Computed values

Calculations on the (110) surface of Al<sub>5</sub>GaFe<sub>4</sub> (space group P4/mmm, tetragonal) (t<sub>film</sub> = 6.2 Å) with PBEsol+DMFT yield a coefficient of the T-linear term in the electronic heat capacity of 137.4 mJ/(mol K²).
With r2SCAN+rVV10, we obtain for Rb2CoFeSe4 (space group Fddd) an E above hull of 19 meV per atom, a cohesive energy E<sub>c</sub> of 3.62 eV atom⁻¹, a N(E<sub>F</sub>) of 0.48 per eV per atom, an unenhanced Sommerfeld coefficient γ of 8.96 mJ/(mol K²) and a ρ<sub>calc</sub> of 4.41 g cm⁻³.
With PBEsol+DMFT, we obtain for Al<sub>5</sub>Ni (space group P-3m1, trigonal) a coefficient of the T-linear term in the electronic heat capacity of 6.348 mJ/(mol K²).
Calculations on orthorhombic EuF<sub>3</sub> with DFT (r2SCAN) yield a heat capacity C<sub>v</sub> at 50 K of 15.2 J/(mol K), a heat capacity C<sub>v</sub> at 100 K of 43.6 J/(mol K), a heat capacity C<sub>v</sub> at 200 K of 75.6 J/(mol K), a heat capacity C<sub>v</sub> at 298 K of 87.2 J/(mol K), a heat capacity C<sub>v</sub> at 600 K of 96.4 J/(mol K) and a heat capacity C<sub>v</sub> at 1000 K of 98.4 J/(mol K). When it is measured, the heat capacity is 99.6 J/(mol K) (orthorhombic, 298.15 K).
With self-consistent phonons (a learned potential corrected by r2SCAN, on DFT's structure as the potential relaxed it when warm), we obtain for MoNb<sub>3</sub> (space group Fm-3m, cubic) (temperature: 300) a lattice vibrational entropy at T = 300 K (SCPH, ML force field corrected to r2SCAN) of 129.6 J/(mol K), a dynamical stabilization temperature (SCPH, r2SCAN-corrected potential) of 0.0 K and a lattice anharmonicity σ at 300 K (SCPH with an r²SCAN-corrected force field, zero-point effects omitted) of 0.12.
Calculations on AlGa<sub>2</sub>Sr (space group Pnma, orthorhombic) with DFT (r2SCAN) yield an E above hull of 12 meV per atom, a cohesive energy E<sub>c</sub> of 3.25 eV atom⁻¹, a N(E<sub>F</sub>) of 0.27 per eV per atom, an unenhanced Sommerfeld coefficient γ of 2.60 mJ/(mol K²) and a ρ<sub>calc</sub> of 4.63 g cm⁻³.
Calculations on Sr<sub>2</sub>Si<sub>3</sub> (space group Cmcm, orthorhombic) with DFT (r2SCAN) yield an E above hull of 22 meV per atom, a cohesive energy E<sub>c</sub> of 3.97 eV atom⁻¹, a N(E<sub>F</sub>) of 0.42 per eV per atom, an unenhanced Sommerfeld coefficient γ of 5.00 mJ/(mol K²) and a ρ<sub>calc</sub> of 3.50 g cm⁻³. Measurements on Sr2Si3 (phase not stated) find a density of 3.197 g/cm³ (X-ray).
With DFT (r2SCAN), we obtain for Sr2CaPtO6 (space group P21/c) an E above hull of 26 meV per atom, a cohesive energy E<sub>c</sub> of 5.00 eV atom⁻¹, a N(E<sub>F</sub>) of 0.38 per eV per atom, an unenhanced Sommerfeld coefficient γ of 8.9 mJ/(mol K²), a ρ<sub>calc</sub> of 6.09 g cm⁻³ and a ΔE<sub>f</sub> with SOC of -2.180 eV atom⁻¹.
Calculations on Fe<sub>2</sub>ZrScGe<sub>2</sub>C (space group Cm, monoclinic) with DFT (r2SCAN) yield an E above hull of 52 meV per atom, a cohesive energy E<sub>c</sub> of 5.44 eV atom⁻¹, a N(E<sub>F</sub>) of 0.34 per eV per atom, an unenhanced Sommerfeld coefficient γ of 5.60 mJ/(mol K²) and a ρ<sub>calc</sub> of 6.52 g cm⁻³.
Calculations on Ti4GeSiC2 (space group P-6m2) with PBEsol+DMFT yield a coefficient of the T-linear term in the electronic heat capacity of 8.792 mJ/(mol K²).
Calculations on Sn<sub>3</sub>Zr<sub>4</sub>Hf<sub>2</sub>C<sub>3</sub> (space group C2/c, monoclinic) with DFT (r2SCAN) yield an E above hull of 5 meV per atom, a cohesive energy E<sub>c</sub> of 6.54 eV atom⁻¹, a N(E<sub>F</sub>) of 0.37 per eV per atom, an unenhanced Sommerfeld coefficient γ of 10.4 mJ/(mol K²), a ρ<sub>calc</sub> of 8.65 g cm⁻³ and a ΔE<sub>f</sub> with SOC of -0.866 eV atom⁻¹.
Calculations on Pt<sub>5</sub>PdCo<sub>2</sub> (space group I4/mmm, tetragonal) with PBEsol+DMFT yield a coefficient of the T-linear term in the electronic heat capacity of 189.92 mJ/(mol K²).
With PBEsol+DMFT, we obtain for Ni<sub>2</sub>SnS<sub>3</sub> (space group P-3m1, trigonal) a coefficient of the T-linear term in the electronic heat capacity of 16.122 mJ/(mol K²).
With DFT (r2SCAN), we obtain for Zn<sub>2</sub>Pd<sub>3</sub>Ca (space group P6/mmm, hexagonal) an E above hull of 9 meV per atom, a cohesive energy E<sub>c</sub> of 3.54 eV atom⁻¹, a N(E<sub>F</sub>) of 0.29 per eV per atom, an unenhanced Sommerfeld coefficient γ of 4.08 mJ/(mol K²) and a ρ<sub>calc</sub> of 7.69 g cm⁻³.
Calculations on CaZnTe<sub>2</sub>O<sub>6</sub> (space group C2/c, monoclinic) with r2SCAN+rVV10 yield a heat capacity C<sub>v</sub> at 50 K of 52 J/(mol K), a heat capacity C<sub>v</sub> at 100 K of 105 J/(mol K), a heat capacity C<sub>v</sub> at 200 K of 166 J/(mol K), a heat capacity C<sub>v</sub> at 298 K of 197 J/(mol K), a heat capacity C<sub>v</sub> at 600 K of 232 J/(mol K) and a heat capacity C<sub>v</sub> at 1000 K of 243 J/(mol K).
Calculations on Hf<sub>4</sub>InN<sub>3</sub> (space group P6<sub>3</sub>/mmc, hexagonal) with DFT (r2SCAN) yield an E above hull of 6 meV per atom, a cohesive energy E<sub>c</sub> of 6.80 eV atom⁻¹, a N(E<sub>F</sub>) of 0.22 per eV per atom, an unenhanced Sommerfeld coefficient γ of 4.16 mJ/(mol K²), a ρ<sub>calc</sub> of 12.79 g cm⁻³ and a ΔE<sub>f</sub> with SOC of -1.519 eV atom⁻¹.
With DFT (r2SCAN), we obtain for InNi<sub>5</sub>Sr (space group R-3m, rhombohedral) an E above hull of 92 meV per atom, a cohesive energy E<sub>c</sub> of 3.99 eV atom⁻¹, a N(E<sub>F</sub>) of 0.57 per eV per atom, an unenhanced Sommerfeld coefficient γ of 9.45 mJ/(mol K²) and a ρ<sub>calc</sub> of 7.91 g cm⁻³.
Calculations on TaRu (space group P4/mmm) (+0.5% biaxial strain in the (100) plane) with PBEsol+DMFT yield a coefficient of the T-linear term in the electronic heat capacity of 5.024 mJ/(mol K²).
With DFT (r2SCAN), we obtain for ZnPd<sub>3</sub>Hf<sub>2</sub> (space group P4mm, tetragonal) an E above hull of 0.0 meV per atom, a cohesive energy E<sub>c</sub> of 5.15 eV atom⁻¹, a N(E<sub>F</sub>) of 0.38 per eV per atom, an unenhanced Sommerfeld coefficient γ of 5.34 mJ/(mol K²), a ρ<sub>calc</sub> of 12.24 g cm⁻³ and a ΔE<sub>f</sub> with SOC of -0.732 eV atom⁻¹.
Calculations on Rh2Pt3Sn (space group Fddd) with DFT (r2SCAN) yield an E above hull of 66 meV per atom, a cohesive energy E<sub>c</sub> of 5.40 eV atom⁻¹, a N(E<sub>F</sub>) of 0.91 per eV per atom, an unenhanced Sommerfeld coefficient γ of 12.84 mJ/(mol K²), a ρ<sub>calc</sub> of 16.26 g cm⁻³ and a ΔE<sub>f</sub> with SOC of -0.192 eV atom⁻¹.
With DFT (r2SCAN), we obtain for GaRuMg<sub>2</sub>Ba (space group P4/mmm, tetragonal) an E above hull of 53 meV per atom, a cohesive energy E<sub>c</sub> of 3.15 eV atom⁻¹, a N(E<sub>F</sub>) of 0.42 per eV per atom, an unenhanced Sommerfeld coefficient γ of 4.95 mJ/(mol K²) and a ρ<sub>calc</sub> of 4.68 g cm⁻³.
Calculations on the (10-10) surface of Fe<sub>3</sub>W<sub>2</sub>P (space group P6<sub>3</sub>/mmc, hexagonal) (t<sub>film</sub> = 4.1 Å) with PBEsol+DMFT yield a coefficient of the T-linear term in the electronic heat capacity of 84.06 mJ/(mol K²).
Calculations on Zr<sub>3</sub>BaO<sub>4</sub>F<sub>6</sub> (space group Fm-3m, cubic) with DFT (r2SCAN) yield a heat capacity C<sub>v</sub> at 50 K of 35 J/(mol K), a heat capacity C<sub>v</sub> at 100 K of 115 J/(mol K), a heat capacity C<sub>v</sub> at 200 K of 230 J/(mol K), a heat capacity C<sub>v</sub> at 298 K of 281 J/(mol K), a heat capacity C<sub>v</sub> at 600 K of 329 J/(mol K) and a heat capacity C<sub>v</sub> at 1000 K of 342 J/(mol K).
Calculations on CuLaGe<sub>2</sub> (space group Cmcm, orthorhombic) with DFT (r2SCAN) yield an E above hull of 0.0 meV per atom, a cohesive energy E<sub>c</sub> of 4.57 eV atom⁻¹, a N(E<sub>F</sub>) of 0.27 per eV per atom, an unenhanced Sommerfeld coefficient γ of 2.56 mJ/(mol K²) and a ρ<sub>calc</sub> of 7.17 g cm⁻³.